2H-MoS2 in P63/mmc, F on S's site next to Ta on Mo's site by HSE06 hybrid DFT (remark: shallow levels aren't counted) → highest stable charge 0 e, lowest stable charge -1 e
cubic Y2O3 in Ia-3, cubic, Ge(Y)–H(i) center by HSE06 hybrid DFT (remark: shallow levels aren't counted) → highest stable charge 2 e
monoclinic HfO2 in P21/c, C on O's site next to interstitial H by HSE06 hybrid DFT (remark: C_O–H_i(+7) may not be converged; shallow levels aren't counted) → highest stable charge 7 e
diamond cubic Si, Zn(Si)–Na(i) center by HSE06 hybrid DFT (remark: shallow levels aren't counted) → highest stable charge 0 e, lowest stable charge -1 e
wurtzite ZnO, Sn(Zn)–H(i) center by HSE06 hybrid DFT (remark: Sn_Zn–H_i(+3) is lower with its parts further apart; shallow levels aren't counted) → highest stable charge 3 e
wurtzite GaN in P6_3mc, hexagonal, V(N) by HSE06 hybrid DFT (remark: shallow levels aren't counted) → highest stable charge 3 e, lowest stable charge 0 e
alpha-quartz SiO2 in P3221, Hf on Si's site next to interstitial O by HSE06 hybrid DFT (remark: shallow levels aren't counted) → highest stable charge 2 e, lowest stable charge -2 e
monoclinic Ga2O3, N(O)–H(i) center by HSE06 hybrid DFT (remark: N_O–H_i(+5) may not be converged; shallow levels aren't counted) → highest stable charge 5 e
3C-SiC, Al(Si)–Al(Si) center by HSE06 hybrid DFT (remark: shallow levels aren't counted) → highest stable charge 0 e, lowest stable charge -2 e
2H-WSe2 in P63/mmc, O on Se's site next to Re on W's site by HSE06 hybrid DFT (remark: shallow levels aren't counted) → highest stable charge 1 e, lowest stable charge -1 e
zinc-blende SiGe in F-43m, vacancy of Ge next to interstitial F, an ordered alloy by HSE06 hybrid DFT (remark: v_Ge–F_i(+1) can rearrange into a lower defect; v_Ge–F_i can rearrange into a lower defect; shallow levels aren't counted) → highest stable charge 1 e
ordered Hf0.5Zr0.5O2 in Pc, monoclinic, Al(Hf)–Al(Hf) center, an ordered alloy by HSE06 hybrid DFT (remark: the host may rearrange around Al_Hf–Al_Hf(0); shallow levels aren't counted) → highest stable charge 0 e